First-principles data

* Cs4 O5 U1 (I4, #79): PBEsol calculated E_gap 2.06 eV